DFT results

DFT (PBEsol) predicts that a Pb substitutional on Sn in Cu₂SnTe₃ [No. 8] (site fraction 1/5) has an average DOS within approximately ±0.4 eV of the Fermi level of 0.289 states/eV per atom. r2SCAN+SOC predicts that a neutral Sb-on-Al antisite defect in InAlBSb₃ [No. 44] (supercell of 30 atoms) has an average DOS within approximately ±0.4 eV of the Fermi level of 0.226 states/eV per atom. DFT (PBEsol) gives MnMoCo₂Ni₄ [No. 123] (2/2 SL) an average DOS within approximately ±0.4 eV of the Fermi level of 1.062 states/eV per atom, a spin polarization near E_F of 10.25 %, a largest atomic spin magnetic moment of 2.967 μB, an E_MAE (easy axis > 0) of 0.011 meV per atom, a volumetric magnetocrystalline anisotropy K_mc (positive for easy axis, negative for easy plane) of 0.153 MJ/m³ and an orbital moment of the most magnetic element of 0.022 μB. DFT (PBEsol) predicts that a W substitutional on Hf (14-fold site) in Hf₂NiCu₃Al₂ [No. 156] (site fraction 1/8) has an average DOS within approximately ±0.4 eV of the Fermi level of 0.421 states/eV per atom. DFT (r2SCAN) predicts that Gd substituting for Y in YPd5Te [P4/mmm] (1 in 4) has an average DOS within approximately ±0.4 eV of the Fermi level of 0.348 states/eV per atom, a spin polarization near E_F of 0.20 %, a net spin magnetic moment per cell of 7.066 μB and a largest atomic spin magnetic moment of 7.054 μB. hybrid DFT (HSE06) gives a Sb substitutional on Sn (site 1 of 3) in Sn₅Te₆ [No. 12] (site fraction 1/15) an average DOS within approximately ±0.4 eV of the Fermi level of 0.424 states/eV per atom. DFT (PBEsol) predicts that a Zr substitutional on Y in La₃YSb₄ [No. 65] (site fraction 1/4) has an average DOS within approximately ±0.4 eV of the Fermi level of 0.220 states/eV per atom. N12 predicts that a Zn substitutional on Mg in MgCoAs [No. 62] (site fraction 1/8) has an average DOS within approximately ±0.4 eV of the Fermi level of 0.601 states/eV per atom, a spin polarization near E_F of 2.18 %, a net spin magnetic moment per cell of 1.68 μB and a largest atomic spin magnetic moment of 0.218 μB. DFT-LDA gives MgIrAgIn [No. 216] an average DOS within approximately ±0.4 eV of the Fermi level of 0.399 states/eV per atom. r2SCAN+rVV10 gives neutral Li in an interstitial position in Sr₃FeN₃ [No. 176] (supercell of 28 atoms) an average DOS within approximately ±0.4 eV of the Fermi level of 0.209 states/eV per atom, a net spin magnetic moment per cell of 0.003 μB and a largest atomic spin magnetic moment of 2.230 μB. DFT (r2SCAN) gives PtNiSi₂ [No. 6] (biaxial ε_∥ = -1.6%, (001) plane) an average DOS within approximately ±0.4 eV of the Fermi level of 0.287 states/eV per atom, an E(ε) − E(0) of 6.709 meV per atom and an average in-plane stress (tensile positive) of -4.972 GPa. DFT (PBEsol) predicts that HfVZnGa [No. 22] has an average DOS within approximately ±0.4 eV of the Fermi level of 0.711 states/eV per atom and a maximum phonon frequency at Γ (simulation cell) of 253.2 cm-1.